Simulation summary

Crystal  Symmetry  Theory  Result
Cs4USe4  I-42m  r²SCAN+rVV10  sizes of spin moments (with spin-orbit coupling, U) 1.73 μB; net spin moment (with spin-orbit coupling) 1.92 μB per formula unit
ZrTiSn  P4/nmm  r²SCAN  sizes of spin moments (with spin-orbit coupling, Ti) 0.88 μB; net spin moment (with spin-orbit coupling) 1.05 μB per formula unit
Tl2Ac2PaS6  C2/m  r²SCAN+rVV10  sizes of spin moments (with spin-orbit coupling, Pa) 0.82 μB; net spin moment (with spin-orbit coupling) 0.93 μB per formula unit
PuAm6O12  R-3  r²SCAN  sizes of spin moments (with spin-orbit coupling, Pu) 3.06 μB; sizes of spin moments (with spin-orbit coupling, Am) 5.00 μB; net spin moment (with spin-orbit coupling) 36.85 μB per formula unit
CrUF6  C2/m  r²SCAN+U  sizes of spin moments (with spin-orbit coupling, Cr) 3.09 μB; sizes of spin moments (with spin-orbit coupling, U) 1.64 μB; net spin moment (with spin-orbit coupling) 5.89 μB per formula unit
WCr7  R-3m  r²SCAN  sizes of spin moments (with spin-orbit coupling, W) 0.78 μB; sizes of spin moments (with spin-orbit coupling, Cr) 2.36 μB
LiCaWF8  I-4  r²SCAN+U  sizes of spin moments (with spin-orbit coupling, W) 0.50 μB; net spin moment (with spin-orbit coupling) 0.99 μB per formula unit
HgFe2Br6Cl2  P-3  r²SCAN+U+rVV10  sizes of spin moments (with spin-orbit coupling, Fe) 3.79 μB; sizes of spin moments (with spin-orbit coupling, Cl) 0.20 μB
Mn2TaSe4  P-1  r²SCAN  sizes of spin moments (with spin-orbit coupling, Mn) 4.20 μB
Pt2MnAl  I4/mmm  r²SCAN  sizes of spin moments (with spin-orbit coupling, Mn) 4.00 μB
TiRhIrCu  Pmmm  r²SCAN  sizes of spin moments (with spin-orbit coupling, Rh) 0.13 μB; sizes of spin moments (with spin-orbit coupling, Ir) 0.13 μB; net spin moment (with spin-orbit coupling) 0.26 μB per formula unit
Y6Al2Bi  Immm  r²SCAN  sizes of spin moments (with spin-orbit coupling, Y) 0.23 μB
Ca2La3Bi3  P63/mcm  r²SCAN+rVV10  sizes of spin moments (with spin-orbit coupling, La) 0.19 μB; net spin moment (with spin-orbit coupling) 1.78 μB per formula unit
La5Sn2Bi  I4/mcm  r²SCAN  sizes of spin moments (with spin-orbit coupling, La) 0.31 μB; net spin moment (with spin-orbit coupling) 3.76 μB per formula unit
CsNaPaBr6  P-31c  r²SCAN+rVV10  sizes of spin moments (with spin-orbit coupling, Pa) 0.90 μB; net spin moment (with spin-orbit coupling) 0.94 μB per formula unit
RbNpSn2Br8  P2/m  r²SCAN+rVV10  sizes of spin moments (with spin-orbit coupling, Np) 3.62 μB; net spin moment (with spin-orbit coupling) 3.88 μB per formula unit